compound  symmetry  functional  result
Sm2SeO6  P2_1/c, No. 14  r²SCAN shifted to the HSE06 gap  index of refraction at 589 nm for light polarized 3° from the c-axis 1.94; refractive index n for 589 nm light polarised nearly normal to the b–c plane 1.97; index of refraction along b at a wavelength of 589 nm 1.98
Ac2O2(O2)  C2/m  r²SCAN shifted to the HSE06 gap  index of refraction at 589 nm for light polarized 49° from the c-axis 1.90; index of refraction along b at a wavelength of 589 nm 1.91; refractive index at 589 nm in a direction 41° from the a axis 1.99
Rb2Na2BaBi2  R-3m  r²SCAN shifted to the HSE06 gap with spin–orbit coupling  ordinary refractive index at 589 nm 2.80; RI at 589 nm (along c) 2.75
Cs2NpF8  I4/mmm, No. 139  r²SCAN shifted to the HSE06 gap  ordinary refractive index at 589 nm 1.50; RI at 589 nm (along c) 1.52
RbGe2VCl8  P-1  r²SCAN+U+rVV10 shifted to the HSE06 gap  index of refraction at 589 nm for light polarized 26° from the c-axis 1.95; refractive index at 589 nm in a direction 58° from the b axis 2.01; refractive index at 589 nm in a direction 28° from the a axis 2.12
TaNSe  R-3m, No. 166  r²SCAN+rVV10 shifted to the HSE06 gap  ordinary refractive index at 589 nm 4.29; RI at 589 nm (along c) 3.58
Zn2GeSiN4  I-4  r²SCAN shifted to the HSE06 gap  ordinary refractive index at 589 nm 2.23; RI at 589 nm (along c) 2.22
BeSnAsP  Cc  r²SCAN shifted to the HSE06 gap  index of refraction at 589 nm for light polarized 12° from the c-axis 3.55; index of refraction along b at a wavelength of 589 nm 3.84; refractive index at 589 nm in a direction 23° from the a axis 3.88
SrCoPuO5  C2/c, No. 15  r²SCAN+U shifted to the HSE06 gap  index of refraction along b at a wavelength of 589 nm 2.40; refractive index n for 589 nm light polarised nearly normal to the b–c plane 2.44; index of refraction at 589 nm for light polarized 8° from the c-axis 2.68
neptunium tetrabromide  C2/m, No. 12  r²SCAN+rVV10 shifted to the HSE06 gap  index of refraction at 589 nm for light polarized 34° from the c-axis 2.17; index of refraction along b at a wavelength of 589 nm 2.34; refractive index at 589 nm in a direction 26° from the a axis 2.36
LiMg(SO4)F  P-1, No. 2  r²SCAN shifted to the HSE06 gap  refractive index at 589 nm in a direction 34° from the b axis 1.54; RI (λ = 589 nm, ⊥ ab plane) 1.54; refractive index at 589 nm in a direction 26° from the a axis 1.55
RbBaCuCl4  P21/m  r²SCAN+rVV10 shifted to the HSE06 gap  index of refraction along b at a wavelength of 589 nm 1.73; index of refraction at 589 nm for light polarized 36° from the c-axis 1.76; refractive index at 589 nm in a direction 16° from the a axis 1.77
CaLa2NbO6  R-3, No. 148  r²SCAN shifted to the HSE06 gap  ordinary refractive index at 589 nm 2.80; RI at 589 nm (along c) 3.12
Ca6As2PI3  C2/m, No. 12  r²SCAN+rVV10 shifted to the HSE06 gap  RI (λ = 589 nm, ⊥ ab plane) 2.57; index of refraction along b at a wavelength of 589 nm 2.63; refractive index na at 589 nm 2.63
Li8Bi2Po  Immm, No. 71  r²SCAN shifted to the HSE06 gap  refractive index na at 589 nm 3.50; index of refraction along b at a wavelength of 589 nm 3.51; RI at 589 nm (along c) 3.45
Sm3MnAlS7  P6_3, No. 173  r²SCAN shifted to the HSE06 gap  ordinary refractive index at 589 nm 2.60; RI at 589 nm (along c) 2.65